Calculated properties

Within DFT (r2SCAN), SrMg2Ga2N4 in Cm is found to have a K$_0$ of 129 GPa.
Zr5Fe4Ru in P4/mmm was studied in DFT (r2SCAN), where its K$_0$ equals 140 GPa.